Task: estimate the r²SCAN result for NbVMn2 (space group Fm-3m, No. 225).
Answer: log moment slope with log volume 2.33 and hydrostatic bulk modulus 96.8 GPa

Task: estimate the r²SCAN result for ScGaF6 (space group Fm-3m, No. 225).
Answer: calculated least direct gap 7.50 eV

Q: What does r²SCAN give for Au2RhIn (space group P4/mmm, No. 123)?
A: The unscreened plasma energy of free electrons is 4.88 eV, the least unscreened plasma energy over polarisations is 2.72 eV, the plasmonic quality −ε1/ε2 at 633 nm is 0.01, the sunlight absorbed by an opaque piece is 44 %, the daylight through a 10 nm film is 31 % and the width of hyperbolic range is 0.08 eV.

Task: estimate the HSE06 result for Ba3In2(HPO3)6 (space group R-3, No. 148).
Answer: calculated band gap 6.94 eV